Simulation summary

With r2SCAN+rVV10, we obtain for AlLi3S3 in C2 a unit cell volume of 499.0 Å³ and a number of atoms in the cell of 28. Calculations on SnGdO in P4/nmm with MACE-MPA-0 (machine-learned potential) yield a unit cell volume of 128.5 Å³ and a number of atoms in the cell of 6. Calculations on PuZnKSe3 in Cmcm with r2SCAN+rVV10 yield a unit cell volume of 666.2 Å³ and a number of formula units Z of 4. Calculations on TiMgO3 in P4mm with MACE-MPA-0 (machine-learned potential) yield a unit cell volume (Z = 1) of 65.62 Å³.